Computed values

r2SCAN meta-GGA gives intermetallic Sr5YZn6 (space group Cmmm, orthorhombic) a shear modulus of 20.6 GPa, an elastic modulus of 51.1 GPa, a Poisson's ratio of 0.24, a density ρ of 4.56 g/cm^3, a bulk modulus of 32.2 GPa and an elastic anisotropy index Aᵁ of 0.14.
r²SCAN with HSE06 band edges predicts that the Vac_{N} defect in zinc tantalum nitride Zn2TaN3 (space group Cmc21, orthorhombic) (8b position, fractional coordinates 0.16, 0.17, 0.38, equilibrated with the material's decomposition products) has a defect formation energy of the -3 charge state for E_F at the valence band edge of 12.87 eV.
r²SCAN+U gives ZnVF6 (space group P-1) a stiffness matrix element C45 of 0.6 GPa, a stiffness matrix element C46 of 3.3 GPa and a stiffness matrix element C56 of -8.1 GPa.
r2SCAN meta-GGA gives Y2RhAgAl4 (space group Amm2) an Al 3p orbital occupancy per atom of 2.3 and an occupied Al 3p band centre relative to E_F of -2.75 eV.
HSE06 hybrid DFT predicts that interstitial F in VOF3 (space group P21/c) has an E(1+/0) - E_VBM of 2.52 eV, an E_CBM - E(1+/0) of 2.87 eV, an E(0/1-) - E_VBM of 3.00 eV and an E_CBM - E(0/1-) of 2.40 eV.
r²SCAN+rVV10 predicts that Ba2LaGeSe5 (space group Cmc21) has a heat of formation of -1.82 eV/atom.
r²SCAN+rVV10 predicts that WS2(0001) grown on YCrO3(110) has an ideal work of separation (W_sep) of 0.43 J m-2, a smallest cross-interface atomic separation of 2.86 Å and an interface dipole potential step ΔV of -0.07 eV.
r2SCAN meta-GGA predicts that intermetallic Fe13Ni3 (space group Amm2, orthorhombic) has a heat of formation of -0.04 eV/atom.
r²SCAN+rVV10 predicts that V2GaC(0001) grown on Ba2ZrO4(001) has a smallest cross-interface atomic separation of 2.05 Å and an interface dipole potential step ΔV of 4.58 eV.
r2SCAN meta-GGA predicts that AcBiTiO6 (space group P-31c) has an electron DOS effective mass of 0.94 m_0, a N_C (300 K) of 2.3e+19 cm⁻³, an energy offset of the second conduction band from the first of 0.00 eV, a hole effective mass m_p* of 6.0 m_0, a DOS effective mass m*_DOS (holes) of 13 m_0 and a valence-band effective DOS at 300 K of 1.2e+21 cm⁻³.
r²SCAN+DMFT at 600 K with no U on the anions, paramagnetic, from the conductivity under 0.5 eV predicts that the rhenium oxide ReO2 (space group P42/mnm, tetragonal) (double counting: following, kelvin: 600, wavelength: 633) has a plasma energy from the DMFT conductivity integrated up to 0.5 eV of 5.70 eV.
isotropic Eliashberg theory in r²SCAN predicts that the yttrium zirconium nitride YZr2N3 (space group P-3m1, trigonal) (spin-orbit: if heavy) has a superconducting transition temperature from isotropic Eliashberg theory of 6.2 K.
r²SCAN+rVV10 gives Co2Si(100) grown on TaC(100) an ideal work of separation (W_sep) of 4.33 J m-2, a smallest cross-interface atomic separation of 1.83 Å and a contact potential difference of 0.49 eV.
r2SCAN meta-GGA gives intermetallic HfTiAu (space group P4/nmm, tetragonal) an atomic volume of 18.7 Å³/atom.
DFT (PBEsol) predicts that the silver tin antimonide AgSnSb (space group P3m1, trigonal) (biaxially strained by +1% in the (0001) plane) has a DOS within ~0.2 eV of E_F of 0.471 states/eV per atom, a Fermi-surface average of v_F of 9.488 10⁵ m/s, a ΔE vs. the undeformed cell of 0.334 meV per atom and a half-trace of the in-plane stress tensor (compression negative) of 0.031 GPa.
HSE12 predicts that XeC2O4F2 (space group C2/m, monoclinic) (biaxially strained by -3% in the (100) plane) has an effective mass of electrons of 2.33 m_0.
r2SCAN meta-GGA gives intermetallic Sr2Pt4AgSn3 (space group P-4m2, tetragonal) a density of states at the Fermi level with spin-orbit coupling of 0.46 per eV per atom.
r2SCAN meta-GGA predicts that Mg2CrTaN4 (space group P2/m) (+1.5% uniaxial strain along [100]) has a computed band gap of 0.64 eV.
r2SCAN meta-GGA predicts that the calcium zirconium oxide CaZrO3 (space group R-3c, rhombohedral) has a density ρ of 4.53 g/cm^3. Experimentally, CaZrO3 (perovskite type, Pnma) has a density of 4.621 g/cm³ (X-ray cell volume).
r2SCAN meta-GGA gives Ca6SSe3Te2 (space group C2/m, monoclinic) a lowest optical phonon frequency at Γ (imaginary shown as negative) of 62.40 cm^-1, a direction-averaged lattice contribution to the thermal conductivity at 300 K of 4.574 W/mK and an average κ_L at 300 K (isotopically pure) of 4.668 W/mK.
DFT (PBEsol) gives the gold tin indium antimonide Au2SnInSb (space group P3m1, trigonal) a DOS within ~0.2 eV of E_F of 0.437 states/eV per atom, a Voigt–Reuss–Hill shear modulus of 6.57 GPa, a Young's modulus (Voigt–Reuss–Hill average) of 19.15 GPa, an elastic stiffness coefficient c11 of 82.66 GPa, an elastic stiffness coefficient c12 of 69.38 GPa and an elastic stiffness coefficient c13 of 71.13 GPa.
r²SCAN+U ΔSCF, scaled to measurement predicts that Mg3Gd4CaLi4Si4O16F8 (space group P1, triclinic) has an estimated energy of the first Ce³⁺ 4f–5d absorption band of 2.69 eV.
DFT (PBEsol) predicts that intermetallic VCo5Ga6 (space group Immm, orthorhombic) has a maximum first-shell bond length around vanadium of 2.925 Å.
r²SCAN with HSE06 band edges predicts that Li on Cd's site in CdZnS2 (space group Pna21) has an unpaired electron count at charge +1 of 0.00, an unpaired electron count at charge 0 of 1 and an unpaired electron count at charge -1 of 0.00.